Computed values

| formula | space group | system | theory | remark | total magnetic moment per atom [μB per atom] |
|---|---|---|---|---|---|
| cubic GdRh4Cd | F-43m | - | r²SCAN | - | 1.2 |
| tetragonal Mn2Ge | P4/nmm | - | r²SCAN | - | 0.0 |
| VMnRu2 | P4/mmm | - | optB88-vdW+SOC | - | 0.9 |
| Cs2LiAlCl6 | P-3m1 | - | r²SCAN+rVV10 | - | 0.0 |
| MoCo2Pt | I4/mmm | at 5 GPa | WC | - | 0.0 |
| rhombohedral Ti2V2W3 | R-3m | (10-11) face, 7.5 Å film | r²SCAN | - | 0.6 |
| hexagonal Sc6ZnP2 | P-62m | - | r²SCAN | - | 0.7 |
| tetragonal CrZn3 | I4/mmm | spins ferromagnetic | MS0 | - | 0.8 |
| orthorhombic K2C2O4 | Pbam | - | r²SCAN | - | 0.0 |
| orthorhombic MnRu5Ga6 | Immm | - | r²SCAN | - | 0.0 |
| NpO2 | Fm-3m | (110) surface, 3.8 Å film | PBEsol+U | - | 1.0 |
| monoclinic Rb2Pu2ZrTe6 | C2/m | - | r²SCAN+rVV10 | - | 0.0 |
| CaIrRhO6 | P312 | on the lattice of BaIrRhO6 | PBEsol+SOC | doubtful | 0.1 |
| orthorhombic CsErZnTe3 | Cmcm | - | HSE | 4f moments left out | 0.0 |
| orthorhombic NiAuTe | Pnma | - | r²SCAN+rVV10 | - | 0.0 |
| orthorhombic ZrTiSb | Pnma | - | r²SCAN | - | 0.0 |
| monoclinic LiWO2 | C2/c | - | r²SCAN+U | - | 0.0 |
| cubic Cs2NdIO6 | Fm-3m | - | r²SCAN+rVV10 | 4f moments left out | 0.0 |
| K2TlCuF6 | Fm-3m | - | r²SCAN | - | 0.0 |
| orthorhombic Fe6Ni5Cu | Cmmm | - | r²SCAN | - | 1.7 |
| tetragonal Mg4VRh5 | P4/mmm | - | r²SCAN | - | 0.1 |
| hexagonal RuCo5 | P-62m | - | PBEsol+SOC | - | 1.2 |
| Mn2Pd3Sn | C2/m | - | r²SCAN | - | 0.0 |
| tetragonal CuCo2F6 | P42/mnm | - | r²SCAN+U | - | 0.0 |